Calculated properties

formula, symmetry, theory, energy of formation [eV per atom]
Mg2ZnBN3, P63/mmc, DFT-r2SCAN, -0.9